| Formula | Symmetry | Functional | Conventional cell volume [Å³] | Number of formula units Z |
|---|---|---|---|---|
| Co2Pt2Cu | No. 44 | SevenNet-0 (machine-learned potential) | 132.7 | 2 |